Computed values

Within r2SCAN+rVV10, Cu₃Y₃Sb₄ (I4̄3d, no. 220) is found to have a unit-cell volume (Z = 4) of 864.4 Å³ and a volume per atom of 21.61 Å³.
Al₅RhRu₅Nb (I4̄m2, no. 119) was studied in r2SCAN+rVV10, where its unit-cell volume (24 atoms) equals 326.3 Å³.
Within HSE06 hybrid DFT, Cu₅Cr (Cmmm, no. 65) (remark: not the ground state) is found to have a unit-cell volume (Z = 2) of 153.5 Å³.
Pd₅Se₄ (P2₁/c, no. 14) was studied in r2SCAN meta-GGA, where its unit-cell volume equals 338.6 Å³, its number of atoms in the cell equals 18 and its volume per atom equals 18.81 Å³.
Al₂NiS₄ (P3̄m1, no. 164) was studied in r2SCAN+rVV10, where its unit-cell volume equals 135.3 Å³, its number of formula units Z equals 1 and its volume per atom equals 19.33 Å³.
LiCo2O4 (P2/m) was studied in r2SCAN meta-GGA, where its unit-cell volume equals 64.05 Å³ and its number of atoms in the cell equals 7.
ZrTiB₂ (Amm2, no. 38) was studied in rev-vdW-DF2, where its unit-cell volume equals 96.27 Å³, its number of formula units Z equals 2 and its volume per atom equals 12.03 Å³.
Within r2SCAN+rVV10, PtY₂Se₄ (P2₁/m, no. 11) is found to have a unit-cell volume of 339.5 Å³ and a number of atoms in the cell of 14.